Computed values

orthorhombic MgCdSTe in Pmm2 | TM | unit cell volume: 113.3 Å³ | number of atoms in the cell: 4
monoclinic NaGeNbO₅ in Cc | r²SCAN+rVV10 | cell volume: 406.7 Å³ | number of atoms in the cell: 32
tetragonal FeZr₂ in I4/mmm | MS-B86bl | cell volume V: 110.6 Å³ | number of atoms in the cell: 6
hexagonal AlHgZn₂Sr₂ in P6̄m2 | GGA-PBEsol | conventional cell volume: 153.6 Å³ | number of formula units Z: 1
NaSn2As2 in R-3m | GGA-PBEsol | unit-cell volume (hexagonal axes): 381.9 Å³ | number of formula units Z: 3
Y3NiAl in Pnma | r²SCAN | unit-cell volume (20 atoms): 490.6 Å³
hexagonal GaInO₃ in P6₃/mmc | GGA-PBEsol | unit-cell volume (Z = 2): 115.5 Å³ | volume per atom: 11.55 Å³
orthorhombic Al₃RhRu₂ in Cmmm | r²SCAN | unit cell volume (12 atoms): 158.7 Å³ | volume per atom: 13.22 Å³